Crystal  Space group  System  Theory  Result
double perovskite strontium magnesium tungstate  I4/m  T = 300 K  r²SCAN  heat capacity at constant volume (Cv) 2.63 MJ/(m³ K); force from third-order IFCs as % of that from second-order IFCs at classical thermal displacements 14
SrMg3(CO3)4  R32  T = 600 K  r²SCAN  heat capacity at constant volume (Cv) 3.25 MJ/(m³ K)
KBe2(BO3)F2 (KBBF)  R-3c  T = 300 K  r²SCAN  heat capacity at constant volume (Cv) 2.21 MJ/(m³ K)
Ti3W(PO4)6  R3  T = 300 K  r²SCAN  heat capacity at constant volume (Cv) 1.96 MJ/(m³ K)
Sr2CrO4Cl  Pbcm  T = 300 K  r²SCAN+U  heat capacity at constant volume (Cv) 1.93 MJ/(m³ K)